Simulation summary

Crystal; Symmetry; Functional; Result
Al1 Au6 Cu2; C2/m; r2SCAN; "copper 3d occupation number per atom 9.8; band center ε_3d − EF of occupied Cu states -2.56 eV; gold 5d occupation number per atom 9.7; band center ε_5d − EF of occupied Au states -4.90 eV; aluminum 3p occupation number per atom 2.6; band center ε_3p − EF of occupied Al states -4.60 eV"
AgGaO(SO4); C2/c; r2SCAN; "silver 4d occupation number per atom 9.9; VBM-referenced center of mass of the occupied Ag 4d partial DOS -1.17 eV; gallium 4s occupation number per atom 0.5; VBM-referenced center of mass of the occupied Ga 4s partial DOS -7.28 eV; gallium 4p occupation number per atom 0.8; VBM-referenced center of mass of the occupied Ga 4p partial DOS -6.07 eV"
La3Pd2Al4; C2/m; r2SCAN; "lanthanum 5d occupation number per atom 2.1; band center ε_5d − EF of occupied La states -2.19 eV; lanthanum 4f occupation number per atom 0.2; band center ε_4f − EF of occupied La states -1.51 eV; palladium 4d occupation number per atom 9.2; band center ε_4d − EF of occupied Pd states -3.18 eV"
Ga2 In1 Zn2; P4/mbm; r2SCAN; "zinc 3d occupation number per atom 10; band center ε_3d − EF of occupied Zn states -7.72 eV; indium 5s occupation number per atom 1.3; band center ε_5s − EF of occupied In states -4.63 eV; indium 5p occupation number per atom 1.9; band center ε_5p − EF of occupied In states -4.19 eV"
Co4 Sc1 Ti3; P4/mmm; r2SCAN; "scandium 3d occupation number per atom 2.1; band center ε_3d − EF of occupied Sc states -2.30 eV; titanium 3d occupation number per atom 2.9; band center ε_3d − EF of occupied Ti states -2.26 eV; cobalt 3d occupation number per atom 7.8; band center ε_3d − EF of occupied Co states -2.46 eV"
C17H15BrN2O3; P-1; r²SCAN+rVV10; "nitrogen 2p occupation number per atom 3.2; VBM-referenced center of mass of the occupied N 2p partial DOS -5.41 eV; bromine 4p occupation number per atom 5.0; VBM-referenced center of mass of the occupied Br 4p partial DOS -2.54 eV"
K2Ag2PuTe4; C2/m; r²SCAN+rVV10; "potassium 3p occupation number per atom 6.0; VBM-referenced center of mass of the occupied K 3p partial DOS -14.15 eV; silver 4d occupation number per atom 9.9; VBM-referenced center of mass of the occupied Ag 4d partial DOS -4.11 eV; plutonium 6d occupation number per atom 2.4; plutonium 5f occupation number per atom 5.3"
Ba2 Np1 O6 Pt1; C2/m; r²SCAN+U; "barium 5p occupation number per atom 5.9; VBM-referenced center of mass of the occupied Ba 5p partial DOS -12.17 eV; platinum 5d occupation number per atom 8.2; VBM-referenced center of mass of the occupied Pt 5d partial DOS -2.33 eV; neptunium 6d occupation number per atom 1.7; VBM-referenced center of mass of the occupied Np 6d partial DOS -4.53 eV"
C5H7NO5S; P21/c; r²SCAN+rVV10; "nitrogen 2p occupation number per atom 3.6; VBM-referenced center of mass of the occupied N 2p partial DOS -6.14 eV; sulfur 3p occupation number per atom 1.3; VBM-referenced center of mass of the occupied S 3p partial DOS -6.17 eV"
B2 Cd1 F10 Xe1; P21/c; r²SCAN+rVV10; "fluorine 2p occupation number per atom 5.6; VBM-referenced center of mass of the occupied F 2p partial DOS -3.09 eV"
BaNiCuP2; I-4m2; r2SCAN; "phosphorus 3p occupation number per atom 4.3; band center ε_3p − EF of occupied P states -3.55 eV"
CsAg3HfS4; P-43m; r²SCAN+rVV10; "cesium 5p occupation number per atom 6.0; VBM-referenced center of mass of the occupied Cs 5p partial DOS -7.67 eV; silver 4d occupation number per atom 9.8; VBM-referenced center of mass of the occupied Ag 4d partial DOS -3.09 eV; hafnium 5d occupation number per atom 2.9; sulfur 3p occupation number per atom 4.8"
Cl9 Pb1 Rb3 Sn2; P-3m1; r²SCAN+rVV10; "rubidium 4p occupation number per atom 6.0; VBM-referenced center of mass of the occupied Rb 4p partial DOS -12.12 eV; lead 6s occupation number per atom 1.9; VBM-referenced center of mass of the occupied Pb 6s partial DOS -7.93 eV; lead 6p occupation number per atom 1.3; tin 5s occupation number per atom 1.9"
Ca8In2Al; Immm; r2SCAN; "indium 5s occupation number per atom 1.6; band center ε_5s − EF of occupied In states -5.24 eV; indium 5p occupation number per atom 4.0; band center ε_5p − EF of occupied In states -1.18 eV; aluminum 3p occupation number per atom 3.8; band center ε_3p − EF of occupied Al states -1.21 eV"
Cs2PuBr2Cl4; I4/mmm; r²SCAN+U; "cesium 5p occupation number per atom 6.0; VBM-referenced center of mass of the occupied Cs 5p partial DOS -6.50 eV; plutonium 6d occupation number per atom 2.3; plutonium 5f occupation number per atom 4.9; VBM-referenced center of mass of the occupied Pu 5f partial DOS -1.61 eV; bromine 4p occupation number per atom 5.4"
Cl6 H1 Ni1 Rb2; C2/m; r²SCAN+U+rVV10; "rubidium 4p occupation number per atom 6.0; VBM-referenced center of mass of the occupied Rb 4p partial DOS -8.44 eV; nickel 3d occupation number per atom 8.2; VBM-referenced center of mass of the occupied Ni 3d partial DOS -3.41 eV; hydrogen 1s occupation number per atom 0.5; VBM-referenced center of mass of the occupied H 1s partial DOS -5.20 eV"
YMgZnGa; F-43m; r2SCAN; "gallium 4p occupation number per atom 2.9; band center ε_4p − EF of occupied Ga states -2.65 eV"
LaNiCuGe2; P4/nmm; r2SCAN; "lanthanum 5d occupation number per atom 2.3; band center ε_5d − EF of occupied La states -2.77 eV; lanthanum 4f occupation number per atom 0.2; band center ε_4f − EF of occupied La states -1.83 eV; nickel 3d occupation number per atom 8.8; band center ε_3d − EF of occupied Ni states -2.13 eV"
Pd2CuAu; P4/mmm; r2SCAN; "palladium 4d occupation number per atom 9.4; band center ε_4d − EF of occupied Pd states -2.32 eV; copper 3d occupation number per atom 9.8; band center ε_3d − EF of occupied Cu states -2.05 eV; gold 5d occupation number per atom 9.7; band center ε_5d − EF of occupied Au states -4.26 eV"
layered perovskite Sr2RuO4; I4/mmm; r2SCAN; "ruthenium 4d occupation number per atom 5.9; band center ε_4d − EF of occupied Ru states -4.03 eV; oxygen 2p occupation number per atom 5.1; band center ε_2p − EF of occupied O states -3.86 eV"
Ca1 Ir4 Zn8; I4/mmm; r2SCAN; "iridium 5d occupation number per atom 8.6; band center ε_5d − EF of occupied Ir states -2.68 eV; zinc 3d occupation number per atom 10; band center ε_3d − EF of occupied Zn states -7.41 eV"
Cs2 Sc2 Te6 Zr1; C2/m; r²SCAN+rVV10; "tellurium 5p occupation number per atom 4.7; VBM-referenced center of mass of the occupied Te 5p partial DOS -2.30 eV"
Al1 Cr1 F6 Ga1; C2; r²SCAN+U; "chromium 3d occupation number per atom 4.3; VBM-referenced center of mass of the occupied Cr 3d partial DOS -1.53 eV; fluorine 2p occupation number per atom 5.7; VBM-referenced center of mass of the occupied F 2p partial DOS -6.04 eV"
Al1 As2 Ni8; Immm; r2SCAN; "nickel 3d occupation number per atom 8.9; band center ε_3d − EF of occupied Ni states -2.07 eV; aluminum 3p occupation number per atom 2.5; band center ε_3p − EF of occupied Al states -4.17 eV; arsenic 4s occupation number per atom 1.6; band center ε_4s − EF of occupied As states -12.91 eV"